PET-OMAD-S (machine-learned potential) predicts that cadmium zinc selenide (CdZn₂Se₃) [Imm2] has a unit cell volume (Z = 2) of 289.7 Å³.

r2SCAN meta-GGA predicts that Y₆Zn₅Al intermetallic [Cmmm] has a unit cell volume (Z = 2) of 547.8 Å³ and a volume per atom of 22.82 Å³.

TPSS gives InSc5N6 [P-6m2] a unit cell volume of 165.7 Å³ and a number of formula units Z of 1.

DFT (PBEsol) gives sodium lithium magnesium selenide (NaLiMgSe₂) [I4̄m2] a unit cell volume (10 atoms) of 226.2 Å³.

r2SCAN+rVV10 gives SiAs2 [P-42m] a unit cell volume of 456.5 Å³, a number of atoms in the cell of 21 and a volume per atom of 21.74 Å³.

EAM (force field) predicts that Fe₇Pd₂ intermetallic [P3̄m1] has a unit cell volume (9 atoms) of 110.4 Å³ and a volume per atom of 12.26 Å³.

DFT-LDA predicts that InVSe2 [P-6m2] has a unit cell volume (Z = 1) of 80.82 Å³ and a volume per atom of 20.20 Å³.

r2SCAN+rVV10 predicts that HfNb3Se2 [C2/m] has a unit cell volume of 959.5 Å³ and a number of atoms in the cell of 48.

r2SCAN meta-GGA predicts that copper gallium tantalum oxide (Cu₈Ga₇TaO₁₆) [P1] has a unit cell volume (Z = 1) of 372.5 Å³ and a volume per atom of 11.64 Å³.

DFT-LDA predicts that cadmium mercury telluride (CdHgTe₂) [R3m] has a unit cell volume (hexagonal axes) of 404.9 Å³, a number of atoms in the cell of 12 and a volume per atom of 33.74 Å³.

r2SCAN+U gives cesium iron fluoride (CsFeF₄) [P4/nmm] a unit cell volume (Z = 4) of 399.6 Å³ and a volume per atom of 16.65 Å³.

DFT (PBEsol) gives V6SiAs [Pm-3] a unit cell volume (Z = 1) of 101.4 Å³.

r2SCAN meta-GGA gives GaAl₃BAs₅ [R3m] a unit cell volume (hexagonal axes) of 633.4 Å³, a number of atoms in the cell of 30 and a volume per atom of 21.11 Å³.

DFT (PBEsol) gives lead zinc sulfide (PbZn₅S₆) [P3m1] a unit cell volume of 252.5 Å³ and a number of formula units Z of 1.

r2SCAN meta-GGA gives sodium lead bismuth oxide (NaPb₂BiO₆) [R3] a unit cell volume (hexagonal axes, 30 atoms) of 434.7 Å³.

DFT (PBEsol) gives PbSn₄ intermetallic [I4̄m2] a unit cell volume of 725.1 Å³ and a number of atoms in the cell of 20.

r2SCAN meta-GGA gives Li2ZnSnS4 [I-4] a unit cell volume (Z = 2) of 341.3 Å³.

r2SCAN meta-GGA gives NaLi₂Bi intermetallic [Fm3̄m] a unit cell volume of 338.4 Å³ and a number of formula units Z of 4.

CHGNet 0.3.0 (machine-learned potential) predicts that corundum-type indium(III) oxide has a unit cell volume (hexagonal axes) of 397.7 Å³, a number of formula units Z of 6 and a volume per atom of 13.26 Å³.

MACE-MPA-0 (machine-learned potential) predicts that YNi4Ge [Cmmm] has a unit cell volume of 169.5 Å³, a number of formula units Z of 2 and a volume per atom of 14.13 Å³.

r2SCAN meta-GGA predicts that Ge₄O₃Se₅ [P2] has a unit cell volume of 282.2 Å³ and a number of atoms in the cell of 12.

r2SCAN meta-GGA gives AgNb31N32 [Pm-3m] a unit cell volume (64 atoms) of 689.9 Å³ and a volume per atom of 10.78 Å³.

r2SCAN meta-GGA predicts that La2Ni2Ge [Immm] has a unit cell volume of 202.0 Å³ and a number of formula units Z of 2.

HSE06 hybrid DFT predicts that ZnSn5 [Cmmm] has a unit cell volume of 305.0 Å³ and a number of formula units Z of 2.